Calculated properties

r²SCAN run on Co2Ir (Cm) finished: magnetic moment = 4.34 μB/formula unit
HSE06 run on tetragonal PbSnF₄ (P4/nmm) finished: total magnetic moment per formula unit = 0.00 μB
r²SCAN run on Mn₂PbAs (P-3m1) finished: total spin moment = 0.00 μB/formula unit
r²SCAN run on LiCuBeAl₂S₅ (P2₁) finished: total magnetic moment per formula unit = 0.00 μB
TM run on CoCu7 (Fm-3m) (remark: not the ground state) finished: magnetic moment = 1.40 μB/formula unit
PBE run on LaGd₂FeC (Pnma) finished: total spin moment = 14.01 μB per formula unit
r²SCAN run on Sr2FeAuO6 (R-3) (remark: not the ground state) finished: total spin moment per formula unit = 4.99 μB
r²SCAN run on MgNi4As2 (P42/mnm) finished: magnetic moment = 0.00 μB/formula unit
r2SCAN+U run on KCoTc₂O₈ (P-3) finished: magnetic moment = 2.00 μB per formula unit
HSE06 run on LiLa2RuO6 (C2/m) (remark: another spin order may be lower) finished: net magnetic moment = 3.0 μB/formula unit
r2SCANh run on Rb2CuCl4 (Cmce) finished: net moment per formula unit = 1.00 μB
RPBE run on Zr2CrN (P63/mmc) (remark: another spin order may be lower) finished: magnetic moment per formula unit = 2.11 μB
PBEsol run on MnCoPt₆ (R-3m) (remark: another spin order may be lower) finished: magnetic moment per formula unit = 6.14 μB
r2SCAN+U run on FePdF₅ (C2/m) finished: total spin moment = 3.00 μB per formula unit
r²SCAN run on Ba3SnN (P63/mmc) finished: net moment = 0.84 μB/formula unit
r2SCAN+U run on NiZr₄(PO₄)₆ (Pc) finished: total spin moment = 2.00 μB per formula unit